r²SCAN gives the (151) surface of Cr5C4N (Amm2) (no spin) a γ_surf of 3.6 J m-2.